formula & symmetry & method & result \\
\hline
Sn2(PO4)Cl & Ama2 & r2SCAN & net magnetic moment μ 0.0 Bohr magnetons per atom \\
TiMnH4 & R-3m & r2SCAN & volume per atom 7 Å³ per atom \\